Computed values

At the HSE06 hybrid DFT level, Tl2Ca11Ge17O48 (P1) shows a unit-cell volume of 922.0 Å³ and a number of atoms in the cell of 78.

According to MACE-MPA-0 (machine-learned potential), CuAg2SbTe4 (Cmmm) has a cell volume V (Z = 2) of 410.5 Å³.